Task: estimate the r²SCAN+rVV10 result for CsHoS2 in #166 (600 K).
Answer: upper cut-off frequency enclosing 50% of the integrated spectral thermal conductivity κ(ω) 48 cm⁻¹ and upper cut-off frequency enclosing 90% of the integrated spectral thermal conductivity κ(ω) 109 cm⁻¹